Crystal, Space group, Method, Result
Zr₄NbC₃N₂, R3̄m, DFT-PBEsol, "conventional cell volume (hexagonal axes, 30 atoms) 360.5 Å³"
SbNTe, P2₁/c, rVV10, cell volume 413.5 Å³; number of formula units Z 4
Pt₅S₈Se₂, P3̄m1, r2SCAN+D3(BJ), unit cell volume 285.2 Å³; number of formula units Z 1
Y4SnPTe2, Imma, DFT (LDA), conventional cell volume 836.7 Å³; number of formula units Z 4; volume per atom 26.15 Å³